At the r²SCAN+rVV10 with HSE06 band edges level, GeH/PtSTe bilayer (remark: this method failed a lab check: barrier for holes) shows a ΔE_v (PtSTe relative to GeH) of 0.166 eV.
At the B1WC level, NaRbFrSb (P3̄m1) shows a calculated smallest direct gap of 0.955 eV.
According to r2SCAN meta-GGA, the (0001) surface of Ni2ZrSb (P63/mmc) (ending in half a plane of Ni over Sb and, on the other side, ending in half a plane of Ni over Zr) has a mean surface excess energy per unit area of 1.93 J/m² and an isotropic part of the mean tensile surface stress of 1.3 N/m.
At the WC level, CuRhMg₄ (I422) (remark: doubtful: it includes the strain energy of another functional's geometry) shows a formation enthalpy of -0.26 eV/atom.